Calculated properties

intermetallic YScRh in P-62m by r2SCAN -> interband imaginary permittivity ε″ at 3 eV 12, interband imaginary permittivity ε″ at 5 eV 6.8
Sr3AuGa3Ge2 in P-62m by r2SCAN -> interband imaginary permittivity ε″ at 0.5 eV 11, interband imaginary permittivity ε″ at 0.75 eV 17, interband imaginary permittivity ε″ at 1 eV 23, interband imaginary permittivity ε″ at 1.25 eV 42, interband imaginary permittivity ε″ at 1.5 eV 34, interband imaginary permittivity ε″ at 2 eV 32